| Crystal | Space group | Method | Remark | Result |
|---|---|---|---|---|
| GeNb2O7 | C2/c | r2SCAN+rVV10 | - | magnetic moment 0.00 μB/formula unit |
| strontium cobalt platinum oxide SrCo₂PtO₆ | P312 | r2SCAN+U | - | total spin moment per formula unit 0.00 μB |
| AlOsO4 | C2/m | DFT (r2SCAN) | - | total magnetic moment per formula unit 0.00 μB |
| Se₄Te₄V₃W | P3m1 | hybrid DFT (HSE06) | another spin order may be lower | net moment per formula unit 3.07 μB |
| Ti2CoGa | P4/mmm | DFT (r2SCAN) | - | magnetic moment 2.1 μB per formula unit |
| Ba-Ir-In compound Ba₃IrIn | P2₁/c | DFT (r2SCAN) | - | total magnetic moment 0.00 μB per formula unit |
| cesium strontium tantalum oxide Cs₂SrTa₂O₇ | I4/mmm | r2SCAN+rVV10 | - | total magnetic moment per formula unit 0.00 μB |
| CuLi₆O₁₀ | Cm | DFT-PBE | - | total magnetic moment per formula unit 1.10 μB |
| scandium tungsten cobalt phosphide Sc₉WCo₃P | P6₃/mmc | DFT-PBE | - | M_tot 0.00 μB per formula unit |
| osmium beryllium silicide OsBeSi | Ama2 | DFT (r2SCAN) | - | magnetic moment 0.00 μB/formula unit |
| yttrium tungsten nitride Y₃WN₅ | P4̄3m | DFT (r2SCAN) | - | total spin moment 0.00 μB per formula unit |
| magnesium cobalt vanadium oxide MgCoVO₄ | Pnma | DFT (r2SCAN) | - | total magnetic moment per formula unit 0.00 μB |
| Zn2Cr2Nb2O9 | P1 | PBE+U | another spin order may be lower | net magnetic moment 8.00 μB per formula unit |
| Nb5S4 | I4/m | DFT (r2SCAN) | - | net magnetic moment 0.00 μB per formula unit |
| Au-Ni compound AuNi₇ | Fm3̄m | PBEsol+SOC | - | net moment 3.94 μB/formula unit |
| ZrCoNi | Imma | DFT (r2SCAN) | - | total magnetic moment 0.00 μB per formula unit |
| Mg2ZnF6 | P42/mnm | DFT (r2SCAN) | - | magnetic moment 0.00 μB/formula unit |
| Zr-Fe compound Zr₃Fe | P4/mmm | MS-B86bl | another spin order may be lower | total spin moment per formula unit 0.85 μB |
| RbCoRhSe3 | P21/m | DFT (r2SCAN) | - | M_tot 0.00 μB per formula unit |
| Mg7Bi | P-6m2 | DFT-PBE | - | net moment 0.00 μB/formula unit |
| CHf₂HgS₂ | R3̄m | r2SCAN+rVV10 | - | magnetic moment per formula unit 0.00 μB |
| RbAu (rubidium auride) | P6₃/mmc | HSEsol | - | net magnetic moment 0.00 μB per formula unit |
| As₄Hf₃NbSi₄ | C2/m | DFT (r2SCAN) | - | magnetic moment per formula unit 0.00 μB |
| actinium rhodium nitride AcRhN | P4/mmm | DFT (r2SCAN) | - | total magnetic moment 0.00 μB/formula unit |